Ag2In2GeSe6 (Cc) by DFT (LDA) -> cell volume 1077 Å³, number of formula units Z 4, volume per atom 24.48 Å³
Sc2SbTe (P4/mmm) by SCAN+rVV10 -> cell volume 100.6 Å³, number of formula units Z 1